DFT results

r²SCAN run on InCm2SbO7 (space group Imma, orthorhombic) finished: formation enthalpy = -2.62 eV per atom